{"compound": "half-Heusler AlGeLi", "method": "derived from ABINIT (r²SCAN) and from the RPA on formation and cohesion (on r²SCAN's orbitals)", "excess of the RPA's formation energy over the functional's [eV per atom]": -0.033}
{"compound": "Ti₃S (titanium sulfide)", "space_group": "#63", "method": "derived from ABINIT (r²SCAN) and from the RPA on formation and cohesion (on r²SCAN's orbitals)", "excess of the RPA's formation energy over the functional's [eV per atom]": 0.068}